Simulation summary

crystal, symmetry, case, functional, 3D migration barrier [eV]
Ag2O3Si, P212121, "Ag vacancy (V_Ag) diffusion, ion charge: 1, path: the easiest that leads in all three directions", r2SCAN on a learned potential's paths, 0.52
O8SnTi3, P2, "O vacancy (V_O) diffusion, ion charge: -2, path: the easiest that leads in all three directions", r2SCAN on a learned potential's paths, 1.47
NTaZr, P4/nmm, "N vacancy (V_N) diffusion, path: the easiest that leads in all three directions", r2SCAN on a learned potential's paths, 3.79
B4Mg, Pnma, "Mg vacancy (V_Mg) diffusion, path: the easiest that leads in all three directions", r2SCAN on a learned potential's paths, 0.78
monoclinic LaO4Ta, -, "O vacancy (V_O) diffusion, ion charge: -2, path: the easiest that leads in all three directions", r2SCAN on a learned potential's paths, 0.99